We ran r2SCAN with spin–orbit coupling on orthorhombic PtBaO2 (Cmcm) (remark: The undoped crystal's own electrons and holes change the coefficient by 10 μV/K or more up to 10¹⁸ per cm³ at 900 K, and the second set's often at heavier doping and lower temperature too. Those values hang on the gap, and on giving electrons and holes the same relaxation time. r2SCAN usually makes a gap too narrow. HSE06 gives these bands a gap of 1.85 eV) and found that its 600 K intrinsic carrier concentration is 6.7e+15 cm⁻³ and its 900 K intrinsic carrier concentration is 3.5e+17 cm⁻³.
We ran HSE06 with spin–orbit coupling on defect chalcopyrite zinc indium telluride and found that its 900 K intrinsic carrier concentration is 4e+15 cm⁻³.